Simulation summary

SrAt₂ (P3̄m1, #164); rev-vdW-DF2; conventional cell volume (Z = 1) 144.3 Å³
CuNiAl12 (R-3); DFT-PBEsol; volume of the unit cell (hexagonal axes) 636.5 Å³; number of atoms in the cell 42
VIr7 (Fm-3m); BEEF-vdW; unit cell volume (Z = 4) 461.3 Å³
HfZnN₂ (R3̄m, #166); DFT-PBEsol; unit cell volume (hexagonal axes, 12 atoms) 162.6 Å³
PrTlTe₂ (R3̄m, #166); r2SCAN+rVV10; unit cell volume (hexagonal axes, 12 atoms) 438.4 Å³
Ga₂MnSbO₈ (Cmmm, #65); PET-OMat-S (machine-learned potential); unit cell volume 258.1 Å³; number of formula units Z 2
MgO (Fm-3m); DFT (LDA); cell volume V 72.09 Å³; number of atoms in the cell 8
AuCu3-type In₃Sc (Pm3̄m, #221); DFT-PBE; volume of the unit cell (4 atoms) 94.17 Å³; volume per atom 23.54 Å³
AlHfIr2 (Fm-3m); DFT-HSE06; volume of the unit cell 249.4 Å³; number of atoms in the cell 16
RbTe (Pbam, #55); SevenNet-l3i5 (machine-learned potential); unit cell volume (8 atoms) 334.1 Å³
Pb2CGe (R3m); DFT-r2SCAN; volume of the unit cell (hexagonal axes, Z = 3) 266.5 Å³
ordered Sn₀.₄Ge₀.₆Se₀.₄Te₀.₆ (Cm, #8); SevenNet-0 (machine-learned potential); volume of the conventional unit cell 581.1 Å³; number of atoms in the cell 20; volume per atom 29.06 Å³